compound & space group & case & method & result \\
\hline
hafnium(IV) oxide (HfO$_{2}$) & Pca2$_{1}$ & complex of a zirconium-for-hafnium substitution and a lanthanum-for-hafnium substitution (ZrHf–LaHf) & HSE06 & binding energy (positive if they attract) (Fermi level at mid-gap) 0.01 eV; binding energy (positive if they attract) (between neutral defects) 0.01 eV \\
Hf$_{3}$Zr$_{2}$TiN$_{6}$ & P$\bar{3}$m1 & carbon-for-nitrogen substitution (CN) (site 2 of 3), 1 out of 24 & r²SCAN & substitution energy 1.35 eV \\